When amorphous Zr67Ti21Hf12 oxide is calculated with r²SCAN+rVV10 (remark: a learned potential made the glass), the high-frequency relative permittivity (ε_∞) is 4.81 and the ε_s is 24.6.
We ran r2SCAN on Mg3PdO2(BO3)2 (C2/m) (T/K = 600) and found that its 50% quantile of the κ_L-weighted phonon frequency distribution for a 100 nm grain size is 147 cm-1 and its 90% quantile of the κ_L-weighted phonon frequency distribution for a 100 nm grain size is 306 cm-1.
We ran r2SCAN on MnPtNi4 (Cmmm) and found that its heat of formation is -0.22 eV atom⁻¹.
When In4PS3 (I4/mmm) is calculated with isotropic Eliashberg theory in PBEsol, the isotropic Eliashberg T_c is 4.5 K.
We ran r2SCAN on MgTiIr4Zn2 (P4/mmm) and found that its color coordinate L* is 77, its colour parameter a* is -4, its CIELAB b* is -2 and its CIELAB chroma C* is 4.
We ran r²SCAN+U on Mg2ZnNiO4 (P2/m) and found that its largest local spin moment inside an integration sphere is 1.70 Bohr magnetons.
When hole transport in BaZnTe2O7 (Ama2) is calculated with r²SCAN + spin-orbit coupling, the Seebeck coefficient S at T = 300 K and doping concentration 1e+18 cm⁻³ is 642 uV/K, the Seebeck coefficient S at T = 300 K and doping concentration 1e+19 cm⁻³ is 444 uV/K, the Seebeck coefficient S at T = 300 K and doping concentration 1e+20 cm⁻³ is 250 uV/K and the Seebeck coefficient S at T = 300 K and doping concentration 1e+21 cm⁻³ is 88 uV/K.
We ran r2SCAN on SrCa2V2O8 (R-3m) (remark: has imaginary modes; without LO-TO splitting) and found that its ω_max(Γ) is 894 cm-1.
When Ba2Zn3Al5 (P-4m2) is calculated with r2SCAN, the heat of formation is -0.26 eV atom⁻¹.
We ran r2SCAN on Y3Mg4 (I4/mmm) and found that its mean Bader effective charge Q_B of Mg is -0.45 e.
When C13H13NO2 (P2_1) is calculated with r²SCAN+rVV10, the elastic tensor component C11 is 20.7 GPa, the elastic tensor component C12 is 8.8 GPa, the elastic tensor component C13 is 14.4 GPa, the elastic tensor component C22 is 15.3 GPa, the elastic tensor component C23 is 9.0 GPa and the elastic tensor component C33 is 20.6 GPa.
When hole transport in ErBi2O4I (P4/mmm) is calculated with HSE06, the Seebeck coefficient S at T = 300 K and doping concentration 1e+18 cm⁻³ is 598 uV/K, the Seebeck coefficient S at T = 300 K and doping concentration 1e+19 cm⁻³ is 400 uV/K, the Seebeck coefficient S at T = 300 K and doping concentration 1e+20 cm⁻³ is 203 uV/K and the Seebeck coefficient S at T = 300 K and doping concentration 1e+21 cm⁻³ is 48 uV/K.